Calculated properties

crystal & space group & system & method & remark & result & measured \\
\hline
BaMg3Al2 & C2/m & - & r2SCAN meta-GGA & - & states at the Fermi level 0.47 per eV per atom & - \\
elemental silicon & - & interstitial O atom next to an interstitial O atom & HSE06 hybrid DFT & - & binding energy (positive if they attract) (O_i(0) + O_i(0) → O_i–O_i(0)) 0.39 eV & - \\
Ta2O3(SeO4)2 & R-3m & - & r2SCAN+rVV10 & - & electrons per atom (filled shells, Ta 5d) 2.3; band centre from the valence band top (filled shells, Ta 5d) -3.88 eV; electrons per atom (filled shells, Se 4p) 1.4; band centre from the valence band top (filled shells, Se 4p) -5.69 eV; electrons per atom (filled shells, O 2p) 4.9; band centre from the valence band top (filled shells, O 2p) -2.37 eV & - \\
AlCrSbO6 & P42nm & - & r2SCAN+U & - & nearest neighbours (Al–O) 1.89 Å; nearest neighbours (Cr–O) 1.90 Å; nearest neighbours (Sb–O) 1.97 Å & - \\
YFeSi & P4/nmm & - & r2SCAN meta-GGA & - & net moment 0.87 μB per atom & - \\
Co2Nb2O7 & C2/m & - & r2SCAN+U & - & hole mass (along b) 3.6 m_e; hole mass (along c) 9.6 m_e; hole mass (normal to the bc plane) 16 m_e & - \\
Y2AgAuO4 & P-6m2 & - & r2SCAN meta-GGA & - & highest phonon frequency 680 cm-1; highest longitudinal phonon frequency at gamma 680 cm-1; mean phonon frequency 280 cm-1; Debye temperature of the mean phonon frequency 537 K; widest phonon gap 22 cm-1; zero point energy 52.1 meV/atom & - \\
CsGe7P15 & R3m & temperature: 300 & Boltzmann equation in r2SCAN+rVV10 & - & mean lattice thermal conductivity at 300 K by the Boltzmann equation in r2SCAN 7.08 W/(m K); lattice thermal conductivity in its worst direction at 300 K by the Boltzmann equation in r2SCAN 6.78 W/(m K); ratio of the best direction's lattice thermal conductivity to the worst's at 300 K by the Boltzmann equation in r2SCAN 1.13; mean width of the phonons, as a share of their frequency, at 300 K by the Boltzmann equation in r2SCAN 0.42 %; share of the lattice thermal conductivity that is tunnelling between modes at 300 K by the Boltzmann equation in r2SCAN 3.44 % & - \\
SmN & Fm-3m & - & r2SCAN meta-GGA & - & shear modulus 114 GPa; Young's modulus 275 GPa; Poisson ratio 0.21; density 8.46 g/cm³; hydrostatic bulk modulus 158 GPa; universal anisotropy index 0.01 & density = 8.5 g/cm³ (cubic, theoretical density) \\
PdZn4 & Immm & at the lattice parameters of PdCu4 & r2SCAN+SOC & - & computed band gap 0.00 eV & - \\
Mo2OsB2 & Pnnm & - & r2SCAN meta-GGA & - & plasma frequency 3.77 eV; rms Fermi velocity 3.24 ×10⁵ m/s; resistivity times mean free path 12.6 ×10⁻¹⁶ Ω m²; lowest plasma frequency 3.21 eV; highest plasma frequency 4.33 eV; resistivity times mean free path along best axis 9.57 ×10⁻¹⁶ Ω m² & - \\
YRh4Ga2Al & R-3m & - & r2SCAN meta-GGA & - & colour CIELAB (L*) 77; colour CIELAB (a*) -3; colour CIELAB (b*) 6; colour CIELAB (C*) 7 & - \\
Al5C3N & P63/mmc & at 600 K & r2SCAN meta-GGA & - & cubic forces at classical thermal displacements percent of harmonic 18; four phonon percent of heat carrying phonons scattering 9; tunnelling percent of conductivity 11 & - \\
HfAu3 & I4/mmm & - & DFT (PBEsol) & - & lowest optical phonon at the zone centre (negative if imaginary) 102.2 cm⁻¹ & - \\
Sc2CuN & P4/nmm & - & r2SCAN meta-GGA & - & shear modulus 82 GPa; Young's modulus 204 GPa & - \\
C8H16B2CaN4 & Ccce & - & r2SCAN+rVV10 & - & electron mass (along a) 1.7 m_e; electron mass (along b) 7.9 m_e; electron mass (along c) 8.1 m_e & - \\
La2Bi4O9 & C2 & - & r2SCAN meta-GGA & without LO-TO splitting & top optical phonon 595 cm⁻¹ & - \\
amorphous Fe72B19Ta9 & - & - & r2SCAN meta-GGA & a learned potential made the glass & density 8.719 g/cm³; mean coordination 12.16; mean bond length 2.512 Å; formation energy 0.029 eV/atom & - \\
CsIn5S8 & C2/m & - & HSE06 hybrid DFT & - & computed least direct gap 2.46 eV & - \\
Sr2ZnN2 & I4/mmm & substitutional Li impurity at the Sr site & HSE06 hybrid DFT & further charges may be stable & transition level above valence band (+1/-1) 0.07 eV; transition level below conduction band (+1/-1) 1.60 eV & - \\
Ba2NiBiN & P4/mmm & - & r2SCAN+rVV10 & - & mean Bader basin volume (Ba) 26.6 Å³; mean Bader basin volume (Ni) 19.8 Å³; mean Bader basin volume (Bi) 41.9 Å³; mean Bader basin volume (N) 16.0 Å³ & - \\
La2HfZrP4 & P2/m & - & r2SCAN meta-GGA & - & absorption of a small sphere in water (400 to 700 nm) 12 μm²/μm³; absorption of a small sphere in water (700 to 1350 nm) 13 μm²/μm³ & - \\
NaBa3PdO6 & R-3c & - & r2SCAN meta-GGA & - & vibrational free energy (50 K) 47 meV/atom; vibrational free energy (100 K) 45 meV/atom; vibrational free energy (200 K) 31 meV/atom; vibrational free energy (298 K) 9 meV/atom; vibrational free energy (600 K) -100 meV/atom; vibrational free energy (1000 K) -303 meV/atom & - \\
Pd3PtB & Imma & - & r2SCAN meta-GGA & - & volume 13.8 Å³ per atom & - \\
famatinite (Cu3SbS4) & - & holes in the valence band & HSE06 + spin-orbit coupling & - & Seebeck coefficient at 900 K (doping 1e+18 per cm³) 20 μV/K; Seebeck coefficient at 900 K (doping 1e+19 per cm³) 179 μV/K; Seebeck coefficient at 900 K (doping 1e+20 per cm³) 309 μV/K; Seebeck coefficient at 900 K (doping 1e+21 per cm³) 142 μV/K & - \\
SnGeSSe & Pm & +2.25% shear strain between [100] and [001] & GLLB-SC & - & mean electron mass 0.31 electron masses & - \\
Ba3TiS5 & I4/mcm & - & r2SCAN meta-GGA & - & bulk modulus 42 GPa & - \\
Zn2OS & I-42d & V on Zn's site & HSE06 hybrid DFT & - & transition level above valence band (+2/+1) 0.52 eV; transition level below conduction band (+2/+1) 2.03 eV; transition level above valence band (+1/0) 2.44 eV; transition level below conduction band (+1/0) 0.12 eV & - \\
amorphous lanthanum-hafnium-oxygen (18.2 at.% La, 18.2 at.% Hf and 63.6 at.% O) & - & substitutional In impurity at the Hf site, averaged over sites & HSE06 hybrid DFT & this method missed its lab check; a learned potential made the glass & vertical level above valence band (charge -3 to -2) 2.15 eV; vertical level below conduction band (charge -3 to -2) 3.19 eV & - \\
Sr2ZnTe2F2 & P-4m2 & - & SevenNet-l3i5 (machine-learned potential) & - & lowest optical phonon at the zone centre (negative if imaginary) 52.91 cm⁻¹ & - \\
KAg3Se2 & C2/m & - & r2SCAN shifted to the HSE06 gap & - & refractive index at long wavelengths 2.79; electronic permittivity 7.81; refractive index at 589 nm 2.90; birefringence at long wavelengths 0.186; birefringence at 589 nm 0.311; onset of direct absorption at 1 per μm 0.89 eV & - \\
BaGa2O3S & Imm2 & - & r2SCAN meta-GGA & - & field gradient Vzz (Ga) 5.09 ×10²¹ V/m²; field gradient's asymmetry (Ga) 0.85; quadrupole coupling size (Ga) 21.1 MHz; highest NQR line (Ga) 11.7 MHz; field gradient Vzz (S) -8.76 ×10²¹ V/m²; field gradient's asymmetry (S) 0.79 & - \\